Simulation summary

Within r2SCAN+rVV10, MnTl2Sb2Se6 (C2/m, monoclinic) is found to have a ρ × λ (worst axis) of 50.6 ×10⁻¹⁶ Ω m² and a spin polarization of the current of 65 %.
Al3Co4Ta (I4/mmm, tetragonal) was studied in r2SCAN, where its ρ × λ (worst axis) equals 47.3 ×10⁻¹⁶ Ω m² and its spin polarization of the current equals 62 %.
Within r2SCAN+rVV10, Bi2Sn6Sr (C2/m, monoclinic) is found to have a ρ × λ (worst axis) of 62.2 ×10⁻¹⁶ Ω m².
YPtZnGe2 (I-4m2) was studied in r2SCAN, where its ρ × λ (worst axis) equals 25.1 ×10⁻¹⁶ Ω m².
IrCaO3 (Pnma, orthorhombic) was studied in r2SCAN, where its ρ × λ (worst axis) equals 41.8 ×10⁻¹⁶ Ω m² and its spin polarization of the current equals -98 %.
Within r2SCAN, Al4Y3Si6 (P-3m1, trigonal) is found to have a ρ × λ (worst axis) of 97.6 ×10⁻¹⁶ Ω m².
Co3VSc2 (P63/mmc, hexagonal) was studied in r2SCAN, where its ρ × λ (worst axis) equals 18.8 ×10⁻¹⁶ Ω m².
Mg3RhGa3 (C2/m) was studied in r2SCAN, where its ρ × λ (worst axis) equals 30.3 ×10⁻¹⁶ Ω m².
Rh5CoY6 (Cmmm, orthorhombic) was studied in r2SCAN, where its ρ × λ (worst axis) equals 34.0 ×10⁻¹⁶ Ω m² and its spin polarization of the current equals -5 %.
Within r2SCAN, Y2IrZn (Amm2) is found to have a ρ × λ (worst axis) of 27.8 ×10⁻¹⁶ Ω m².
Within r2SCAN, Pd5La (Cmmm, orthorhombic) is found to have a ρ × λ (worst axis) of 23.0 ×10⁻¹⁶ Ω m².
Within r2SCAN, Ca2Ni4GaSn3 (P-4m2) is found to have a ρ × λ (worst axis) of 21.2 ×10⁻¹⁶ Ω m².
V12Ge3As (Pmmm, orthorhombic) was studied in r2SCAN, where its ρ × λ (worst axis) equals 12.1 ×10⁻¹⁶ Ω m².
Ga2FeSc (Pnma, orthorhombic) was studied in r2SCAN, where its ρ × λ (worst axis) equals 31.9 ×10⁻¹⁶ Ω m² and its spin polarization of the current equals 14 %.
Within r2SCAN, Sc2HfIr2 (P-3m1) is found to have a ρ × λ (worst axis) of 15.1 ×10⁻¹⁶ Ω m².
Within r2SCAN, Al2ZnHf3 (P4/mmm, tetragonal) is found to have a ρ × λ (worst axis) of 18.0 ×10⁻¹⁶ Ω m².